Compound & Space group & System & Theory & Result \\
\hline
orthorhombic Cu$_2$SiTe$_2$Se & Cmc2$_1$ & - & HSE06 & calculated least direct gap 1.33 eV; density 5.53 g/cm³; energy above competing phases 37 meV/atom \\
monoclinic K$_2$Be$_2$Si$_3$O$_9$ & P2$_1$/c & - & r2SCAN & mean electron mass 0.53 electron masses \\
triclinic RbPt(SO$_4$)$_2$ & P$\bar{1}$ & at T = 600 K & r2SCAN & median free path (heat carriers) 2.4 nm; median speed (heat carriers) 1.7 km/s; median lifetime (heat carriers) 1.5 ps \\
trigonal BeGa$_2$ThN$_4$ & P3$_1$21 & - & r2SCAN & bulk modulus 178 GPa \\